formula; space group; method; remark; magnetic moment [μB per formula unit]
Fe4C2AsSe; P-6m2; optB86b-vdW; another spin order may be lower; 3.97